Computed values

Ba3Au4 (R-3) | r²SCAN | DOS(EF): 0.62 per eV per atom